| formula | space group | functional | remark | result |
|---|---|---|---|---|
| Na<sub>2</sub>AuBi | F-43m | r²SCAN | - | unit cell volume (16 atoms) 365.1 Å³ |
| SrSnO<sub>2</sub> | Pmmn | LDA | - | unit cell volume 156.0 Å³; number of formula units Z 2 |
| Rb3AgSi4 | Pmmn | r²SCAN | - | unit cell volume 515.8 Å³; number of atoms in the cell 16; volume per atom 32.24 Å³ |
| Sc<sub>2</sub>TiVO<sub>6</sub> | R3 | MACE-MPA-0 (machine-learned potential) | not the ground state | unit cell volume (hexagonal axes) 343.6 Å³; number of formula units Z 3 |
| Cs<sub>2</sub>CePm<sub>2</sub>Se<sub>6</sub> | C2/m | r2SCAN+rVV10 | - | unit cell volume 793.1 Å³; number of atoms in the cell 22 |
| stannite Cu<sub>2</sub>CdSnSe<sub>4</sub> | I-42m | optB88-vdW | - | unit cell volume (16 atoms) 404.8 Å³ |
| PtPdAu<sub>6</sub> | P4/mmm | GGA-PBE | - | unit cell volume 138.1 Å³; number of formula units Z 1; volume per atom 17.26 Å³ |
| MnRh4Ge2 | R-3m | r²SCAN | - | unit cell volume (hexagonal axes) 304.7 Å³; number of formula units Z 3; volume per atom 14.51 Å³ |
| La<sub>4</sub>Ni<sub>3</sub>PtBi<sub>4</sub> | P-43m | r²SCAN | - | unit cell volume 310.4 Å³; number of formula units Z 1; volume per atom 25.86 Å³ |
| TaW<sub>4</sub> | P-1 | HSE06 | - | unit cell volume (Z = 1) 80.81 Å³ |
| BaTeS<sub>2</sub> | P-42<sub>1</sub>m | r²SCAN | - | unit cell volume 220.7 Å³; number of formula units Z 2 |
| Hg<sub>2</sub>NaAlAs<sub>2</sub> | Ibam | PBE+D3 | - | unit cell volume 584.3 Å³; number of formula units Z 4 |
| BTe | R3m | vdW-DF-cx | - | unit cell volume (hexagonal axes, 12 atoms) 249.5 Å³; volume per atom 20.79 Å³ |
| CsSnBr<sub>3</sub> | I4/mcm | r2SCAN+rVV10 | - | unit cell volume 760.8 Å³; number of atoms in the cell 20 |
| Na<sub>5</sub>HCl<sub>4</sub> | I4/mmm | GGA-PBEsol | - | unit cell volume (Z = 2) 418.1 Å³ |
| Hg<sub>5</sub>S<sub>4</sub>Te | I-4m2 | PET-MAD-S 1.6 (machine-learned potential) | - | unit cell volume 556.7 Å³; number of atoms in the cell 20; volume per atom 27.84 Å³ |
| Mg2IrPd | P4/mmm | r²SCAN | - | unit cell volume (4 atoms) 60.64 Å³ |
| CaPdSi2Ge | I4mm | optB88-vdW | - | unit cell volume (10 atoms) 191.1 Å³ |
| α-ThSi2-type LaSi2 | I41/amd | MS2 | - | unit cell volume 255.1 Å³; number of atoms in the cell 12 |
| Ti<sub>2</sub>Fe<sub>7</sub> | Fmmm | EAM (force field) | - | unit cell volume 464.0 Å³; number of atoms in the cell 36; volume per atom 12.89 Å³ |
| WMoSe<sub>4</sub> | P-6m2 | optB88-vdW | - | unit cell volume (6 atoms) 128.5 Å³; volume per atom 21.42 Å³ |
| Cs<sub>2</sub>ReBr<sub>5</sub>F | I4mm | r2SCAN+rVV10 | - | unit cell volume (Z = 2) 585.2 Å³ |
| Ce<sub>2</sub>Mn<sub>3</sub>CoB<sub>12</sub> | Pmm2 | r²SCAN | - | unit cell volume 164.3 Å³; number of atoms in the cell 18 |
| InBP<sub>2</sub> | R3m | MACE-MPA-0 (machine-learned potential) | - | unit cell volume (hexagonal axes) 219.2 Å³; number of formula units Z 3; volume per atom 18.27 Å³ |
| Cs<sub>3</sub>Rb<sub>2</sub>PuF<sub>9</sub> | P-3m1 | r2SCAN+U | - | unit cell volume 379.6 Å³; number of formula units Z 1 |
| GaAlO3 | P21/m | GGA-PBEsol | - | unit cell volume 107.5 Å³; number of formula units Z 2 |
| Sr<sub>4</sub>Ca<sub>4</sub>Ti<sub>3</sub>Ge<sub>5</sub>O<sub>24</sub> | P1 | r²SCAN | - | unit cell volume 441.6 Å³; number of atoms in the cell 40 |
| ThAl<sub>3</sub> | P6<sub>3</sub>/mmc | r²SCAN | - | unit cell volume (8 atoms) 169.6 Å³ |
| ullmannite-type IrSbSe | P2<sub>1</sub>3 | r²SCAN | - | unit cell volume (12 atoms) 241.8 Å³; volume per atom 20.15 Å³ |
| PbCo<sub>2</sub>F<sub>6</sub> | P-31m | r²SCAN | - | unit cell volume 130.5 Å³; number of formula units Z 1 |
| HgSnSe | P3m1 | HSE06 | - | unit cell volume (Z = 1) 89.67 Å³ |
| BaLaO | P4/nmm | r²SCAN | - | unit cell volume 234.2 Å³; number of atoms in the cell 6 |